Calculated properties

SrGa2Se2S2 (space group Fddd) / r2SCAN+rVV10 / conventional cell volume (224 atoms): 5544 Å³
MnZr3Se6 (space group R-3) / r2SCAN / conventional cell volume (hexagonal axes): 701.4 Å³ / number of formula units Z: 3 / volume per atom: 23.38 Å³
SrPtIn6 (space group P4/mmm) / r2SCAN+rVV10 / conventional cell volume (8 atoms): 203.6 Å³
BaTaSbO6 (space group P312) / PBEsol / conventional cell volume (Z = 1): 141.7 Å³ / volume per atom: 15.74 Å³